Simulation summary

compound	symmetry	case	theory	result
CaPd2Ag intermetallic	P4/mmm, no. 123	-	r2SCAN meta-GGA	VLT (10 nm film) 34 %; hyperbolic window width 0.00 eV; ⟨ε2^inter⟩ (800–2500 nm) 8.8
CrB-type calcium monosilicide	-	-	r2SCAN meta-GGA	orientation-averaged linear expansion coefficient α(300 K) 12.9 ×10⁻⁶ K⁻¹; mean coefficient of linear thermal expansion from 300 to 1000 K 13.8 ×10⁻⁶ K⁻¹; αL (full QHA, 300 K) 13.7 ×10⁻⁶ K⁻¹; average Gruneisen parameter at 300 K 1.33; thermal pressure coefficient at 300 K 2.1 MPa/K; ΔVZP/V_static 0.64 % of volume
C24H12Cl4FeO10S8	C2/m, no. 12	-	r²SCAN+rVV10	ΔEf -0.3 eV/atom
magnesium cadmium arsenide (Mg2CdAs2)	P-3m1, no. 164	-	r²SCAN+rVV10	net spin moment 0.0 Bohr magnetons per atom
aluminum tungsten oxide (AlWO4)	P21/c, no. 14	-	r²SCAN+U	computed direct band gap 1.03 eV; computed fundamental gap including spin–orbit effects 0.96 eV
ZrICl	P1, no. 1	Cm-ordered	PET-MAD-S 1.6+D3(BJ) (machine-learned potential)	volume per atom 29 Å^3/atom
rubidium silver neptunium oxide (Rb2AgNp3O12)	R-3m, no. 166	-	r²SCAN shifted to the HSE06 gap	ordinary refractive index at 589 nm 2.38; real part of the refractive index for E ∥ c at 589 nm 2.23
BaScMgSn2 intermetallic	I-4m2, no. 119	-	r2SCAN meta-GGA	free-carrier plasma energy without interband screening 2.34 eV; minimum principal-axis bare plasma energy ħω_p,min 1.77 eV; lowest plasmon frequency 11.34 eV; absorptance averaged over the solar spectrum in the opaque limit 55 %; VLT (10 nm film) 32 %; hyperbolic window width 0.01 eV